Calculated properties

With r2SCAN with HSE06 band edges, we obtain for a silver self-interstitial in AgInS2 (silver indium sulfide) in Pna21 (in the growth that favours it most) a ΔH_f (E_F = E_VBM + E_g/2) of 0.62 eV.
Calculations on an oxygen self-interstitial in PbTiO3 (lead titanate) in C2/c (in the growth that favours it most) with r2SCAN with HSE06 band edges (remark: further charges may be stable) yield a ΔH_f (E_F = E_VBM + E_g/2) of 1.23 eV.
With r2SCAN+rVV10 with HSE06 band edges, we obtain for Se vacancy in Si2Se in Cmcm (in the growth that favours it most) a ΔH_f (E_F = E_VBM + E_g/2) of 2.02 eV.
With r2SCAN with HSE06 band edges, we obtain for the hydrogen interstitial in CaBi2O4 (calcium bismuth oxide) in C2/c (in the growth that favours it most) a ΔH_f (E_F = E_VBM + E_g/2) of 0.01 eV.
With r2SCAN+rVV10 with HSE06 band edges, we obtain for a substitutional magnesium impurity at the gallium site in AgCuGaInTe4 in I-4 (in the growth that favours it most) a ΔH_f (E_F = E_VBM + E_g/2) of 0.18 eV.
With r2SCAN with HSE06 band edges, we obtain for Hf vacancy in HfTiO4 in P2/c (in the growth that favours it most) a ΔH_f (E_F = E_VBM + E_g/2) of 3.39 eV.
With r2SCAN with HSE06 band edges, we obtain for an oxygen self-interstitial in Al7FO16Sr6 in I-42d (in the growth that favours it most) a ΔH_f (E_F = E_VBM + E_g/2) of 1.81 eV.
Calculations on the copper vacancy in BrCuHgSe in Pmma (in equilibrium with the phases into which the crystal would decompose) with r2SCAN+rVV10 with HSE06 band edges (remark: further charges may be stable) yield a ΔH_f (E_F = E_VBM + E_g/2) of 0.02 eV.
Calculations on a substitutional sulfur impurity at the phosphorus site in KP3Si2 in C2/c (site 8f at 0.17 0.06 0.94, in the growth that favours it most) with r2SCAN with HSE06 band edges (remark: further charges may be stable) yield a ΔH_f (E_F = E_VBM + E_g/2) of 0.10 eV.
Calculations on a substitutional fluorine impurity at the oxygen site in La4Zr3O12 (lanthanum zirconium oxide) in P1 (site 1a at 0.66 0.49 0.18, in the growth that favours it most) with r2SCAN with HSE06 band edges yield a ΔH_f (E_F = E_VBM + E_g/2) of -1.19 eV.
Calculations on the carbon vacancy in 6H-silicon carbide in P63mc (site 2b at 1/3 2/3 0.04, in the growth that favours it most) with r2SCAN with HSE06 band edges yield a ΔH_f (E_F = E_VBM + E_g/2) of 3.65 eV.
With r2SCAN with HSE06 band edges, we obtain for a substitutional yttrium impurity at the calcium site in cubic dicalcium germanide (in the growth that favours it most) a ΔH_f (E_F = E_VBM + E_g/2) of -0.26 eV.